Computed values

formula	symmetry	case	method	remark	result	experiment
Ba2ZrTiN4	P4mm	electrons	r2SCAN with spin–orbit coupling	The undoped crystal's own electrons and holes change the coefficient by 10 μV/K or more up to 10¹⁸ per cm³ at 900 K, and the second set's often at heavier doping and lower temperature too. Those values hang on the gap, and on giving electrons and holes the same relaxation time. r2SCAN usually makes a gap too narrow. HSE06 gives these bands a gap of 1.86 eV	thermopower at 900 K for a doping level of 1e+18 cm⁻³ -548 μV/K; thermopower at 900 K for a doping level of 1e+19 cm⁻³ -362 μV/K; thermopower at 900 K for a doping level of 1e+20 cm⁻³ -166 μV/K	-
Na3GaH2P2O9	C2/m	holes	r2SCAN with spin–orbit coupling	The holes are so heavy that they may hop rather than move in bands, which the calculation assumes	maximum power factor per unit relaxation time (PF/τ) at 300 K 1.3 ×10¹⁰ W/(m K² s); maximum power factor per unit relaxation time (PF/τ) at 600 K 1.0 ×10¹⁰ W/(m K² s); maximum power factor per unit relaxation time (PF/τ) at 900 K 1.4 ×10¹⁰ W/(m K² s)	-
ferroelectric orthorhombic hafnium oxide	-	silicon at the oxygen position, site 4a: 0.13 0.43 0.36	DD-RSH-CAM	further charges may be stable	(+4/+2) defect level above the top of the valence band 4.20 eV; (+4/+2) defect level below the bottom of the conduction band 2.98 eV; (+2/0) defect level above the top of the valence band 4.70 eV; (+2/0) defect level below the bottom of the conduction band 2.49 eV; (0/-2) defect level above the top of the valence band 5.35 eV; (0/-2) defect level below the bottom of the conduction band 1.84 eV	-
Cu3Pd12Mn	P4/mmm	-	r²SCAN	-	mean Mn Bader volume 10.6 Å3; mean Pd Bader volume 15.4 Å3; mean Cu Bader volume 11.2 Å3	-
RhPdSb	P4/nmm	-	r²SCAN	-	nearest-neighbour Pd–Sb distance 2.60 Å; nearest-neighbour Rh–Sb distance 2.61 Å	-
Sc6SbSe5	C2/m	121Sb Mössbauer spectroscopy	r²SCAN	-	isomer shift (IS) at the Sb site relative to InSb 1.69 mm/s	-
Ni5MgSb	P4/mmm	-	r²SCAN	-	Ni-3d N(EF) per eV per Ni atom 0.72; Sb-5s N(EF) per eV per Sb atom 0.032; Sb-5p N(EF) per eV per Sb atom 0.26	-
Al3NaRb2F12	R-3m	-	r2SCAN shifted to the HSE06 gap	-	threshold energy for direct absorption of 1 per micrometer 9.42 eV; calculated absorption onset energy minus bandgap 0.29 eV; threshold energy for direct absorption of 10 per micrometer 10.47 eV; absorption coefficient at 589 nm from direct transitions 0.00 per μm; limiting efficiency of a 0.5-micrometre-thick solar cell based on the direct absorption spectrum 0.0 %	-
Sn4Cu3MgBa2	P-4m2	-	r²SCAN	-	absorption cross section per unit volume of a small sphere in water from 400 to 700 nm 19 μm²/μm³; absorption cross section per unit volume of a small sphere in water from 700 to 1350 nm 8.9 μm²/μm³	-
ilmenite-type NiMnO3	R-3	(0001) biaxial strain, ε = -2%	PET-OMat-S (machine-learned potential)	-	V/N 9.7 Å³ per atom	-
PbRaBr4	P4/mmm	-	r2SCAN+rVV10 shifted to the HSE06 gap	-	ordinary refractive index at 589 nm 2.09; index of refraction for c-polarized light (589 nm) 2.07	-
BaCuPdF6	C2	-	r²SCAN	-	V/N 16.4 Å³ per atom	-
(001)-oriented anticotunnite lithium oxide surface	-	terminated by Li over O	r²SCAN	-	perpendicular relaxation of the outermost lithium atoms away from the slab's central plane 0.03 Å	-
K3U3VSe8	R-3m	-	r2SCAN+rVV10	-	Drude plasma energy ħΩ_p 1.29 eV; rms electron group velocity at EF 2.76 ×10⁵ m/s; product of resistivity and mean free path 83.9 ×10⁻¹⁶ Ω m²; lowest Drude plasma frequency 0.03 eV; largest principal value of ωp 1.58 eV; resistivity–mean free path product along the best axis 55.9 ×10⁻¹⁶ Ω m²	-
Cu2U3O8(CO3)2(OH)2·4H2O	P-1	-	r2SCAN+rVV10	-	magnetic moment per atom 0.05 Bohr magnetons per atom	-
U2ThCs3O9	P3m1	-	r2SCAN+U	-	calculated VBM–CBM gap 1.53 eV	-
acetonitrile (C2H3N)	Cmc21	-	r2SCAN+rVV10	-	electron DOS effective mass 1.3 m_0; effective conduction band density of states (300 K) 3.8e+19 cm⁻³; energy separation to the next conduction band 0.61 eV; effective mass (holes) 2.3 m_0; hole DOS mass mdh 3.5 m_0; valence-band effective DOS at 300 K 1.6e+20 cm⁻³	-
rock-salt CaSe	Fm-3m	on the r2SCAN+rVV10 structure	an optimally tuned hybrid with spin-orbit coupling	-	calculated lowest direct bandgap 4.77 eV	smallest direct gap 4.9 eV (NaCl structure, 2 K, at X)
Cu2BiSe3	C2/m	-	r2SCAN+rVV10	-	density of states at the Fermi level 0.68 per eV per atom	-
AgNCO	P21/m	-	HISS	-	calculated maximum bandgap in the neighbourhood of the Fermi energy 5.165 eV; calculated energy gap between occupied and unoccupied states 5.165 eV	-
Al2RhNi	Pmma	-	r²SCAN	-	interband contribution to ε2 at 3 eV 8.6; interband contribution to ε2 at 5 eV 6.6	-
LiCaCrF6	P-31c	-	r2SCAN+U	-	Ca quadrupolar coupling magnitude 1.05 MHz; frequency of the uppermost Ca NQR line 0.225 MHz; zz component of the Cr electric-field-gradient tensor in its principal axis system 0.34 ×10²¹ V/m²; Cr quadrupolar asymmetry parameter ηQ 0.00; Cr quadrupolar coupling magnitude 1.24 MHz; frequency of the uppermost Cr NQR line 0.622 MHz	-
CaP2	P21/c	-	r²SCAN	-	centre of the most intense infrared absorption band 209 1/cm; integrated intensity of the strongest infrared absorption band 271 km/mol; sum of IR intensities 872 km/mol; ωLO,max 439 1/cm	-
Sr6P3F	Cmc21	-	r2SCAN+rVV10	-	Drude plasma energy ħΩ_p 1.51 eV; rms electron group velocity at EF 3.00 ×10⁵ m/s; product of resistivity and mean free path 67.2 ×10⁻¹⁶ Ω m²; lowest Drude plasma frequency 1.19 eV; largest principal value of ωp 1.98 eV; resistivity–mean free path product along the best axis 37.8 ×10⁻¹⁶ Ω m²	-
PdRhP	P4/nmm	-	r²SCAN	-	absorption cross section per unit volume of a small sphere in water from 400 to 700 nm 13 μm²/μm³; absorption cross section per unit volume of a small sphere in water from 700 to 1350 nm 4.9 μm²/μm³	-
Mg2CdZn2Te5	R3m	-	LDA	doubtful: it includes the strain energy of another functional's geometry	ΔEf -0.53 eV atom⁻¹	-
TmMn2	P63/mmc	(0001) surface, ending in half a plane of Mn over Tm	r²SCAN	-	perpendicular relaxation of the outermost manganese atoms away from the slab's central plane -0.19 Å	-
AuAg2NaCl8	P2/m	-	r2SCAN+rVV10 shifted to the HSE06 gap	-	static index of refraction (electronic only) 2.29; electronic contribution to the dielectric constant 5.25; refractive index at 589 nm 2.08; double refraction at long wavelengths 0.687; birefringence at 589 nm 0.685; threshold energy for direct absorption of 1 per micrometer 1.69 eV	-
MgIn2SnAs4	I-42m	O on As's site	r2SCAN+rVV10 with HSE06 band edges	-	E_ZPL (hole capture, initial charge -1) 0.53 eV; reorganisation energy λ for hole capture by a centre of charge -1 0.13 eV; avg. phonon energy (h⁺ capture at q = -1) 29 meV; crossing-point barrier for nonradiative multiphonon hole capture by the center in charge state -1 0.29 eV; free-to-bound emission peak (radiative hole capture, initial q = -1) 0.40 eV; luminescence band width at 300 K for capture of a hole by the defect with charge -1 0.21 eV	-
Ir9Ta2Hf	P4/mmm	-	r²SCAN	-	Hf quadrupolar asymmetry parameter ηQ 0.00; zz component of the Ta electric-field-gradient tensor in its principal axis system -0.85 ×10²¹ V/m²; Ta quadrupolar asymmetry parameter ηQ 0.00	-
Ti5CuAl4	P4/mmm	-	BEEF-vdW	-	calculated VBM–CBM gap 0.00 eV	-
Sr2IrCuO6	I4/m	(100) surface, 8.0 Å film	GGA-PBEsol	not the ground state	density of states N(E) averaged over approximately EF ± 0.2 eV 0.509 states/eV per atom; spin polarization near the Fermi level 22.91 %; max. atomic spin moment ms 0.871 μB	-